First-principles data

- Mg₂Ir₅GeB₂ (P4/mbm): r2SCAN unscreened plasma energy of the conduction electrons 3.88 eV, solar-weighted absorptance of an optically thick sample 50 %, T_lum (film thickness 10 nm) 27 %, average interband dielectric loss factor ε″ over the 800–2500 nm band 24
- Gd3CuO6 (Amm2): HSE06, on the structure from r2SCAN+U, of the electrons alone, at long wavelengths index of refraction 2.122, birefringence Δn 0.277
- PdPt2 (I4/mmm), (101) surface, ending in Pt over Pt and, on the other side, ending in Pd over Pt: r2SCAN average surface energy 1.89 J/m^2, mean tensile surface stress τ (in-plane average) 2.1 N/m
- Ag₃InF₆ (silver indium fluoride) (P2₁/c): HSE06 calculated smallest direct gap 2.73 eV, bandgap calculated with spin–orbit coupling (SOC) 2.65 eV
- Na₅H₂₉I₂O₂₄ (P1̄): r2SCAN+rVV10 dNN(H–O) 0.97 Å, dNN(I–O) 1.79 Å, dNN(Na–O) 2.28 Å
- a-Se-Si (34 at.% Si, balance Se): r2SCAN+rVV10 (remark: a learned potential made the glass) dens. 3.226 g/cm^3, modulus of elasticity 12.887 GPa, average CN 2.683, average nearest-neighbor bond length 2.293 Å, ΔEf -0.390 eV per atom
- Tl₃NpSn₂Te₆ (thallium neptunium tin telluride) (C2/m): r2SCAN+rVV10 thallium 6s density of states at the Fermi energy per eV per thallium atom 0.14, thallium 6p density of states at the Fermi energy per eV per thallium atom 0.10, neptunium 6d density of states at the Fermi energy per eV per neptunium atom 0.60, neptunium 5f density of states at the Fermi energy per eV per neptunium atom 0.98, tin 5s density of states at the Fermi energy per eV per tin atom 0.58, tin 5p density of states at the Fermi energy per eV per tin atom 0.042
- RaNb₂O₆ (radium niobium oxide) (C222₁): HSE06 calculated smallest direct gap 4.47 eV, bandgap calculated with spin–orbit coupling (SOC) 4.41 eV
- Sn3Si2Ge (Imm2), -0.5% biaxial strain in the (001) plane: LDA (remark: without LO-TO splitting) top zone-centre optical mode 392 1/cm
- Ni-Rh-Ir compound Ni₈RhIr₂ (C2/m): r2SCAN occupation n_3d per Ni atom 8.7, centre of gravity of the occupied Ni 3d states with respect to the Fermi energy -2.31 eV, occupation n_4d per Rh atom 8.4, centre of gravity of the occupied Rh 4d states with respect to the Fermi energy -3.08 eV, occupation n_5d per Ir atom 8.0, centre of gravity of the occupied Ir 5d states with respect to the Fermi energy -3.64 eV
- C22H28CoN2O10 (P-1): r2SCAN+rVV10 incompressibility 14 GPa
- CaMg₃₀VO₃₂ (calcium magnesium vanadium oxide) (P4/mmm), at 300 K: r2SCAN+U κ_lat (a axis) 30 W/mK, b-direction phonon thermal conductivity kph 30 W/mK, κ_lat (c axis) 30 W/mK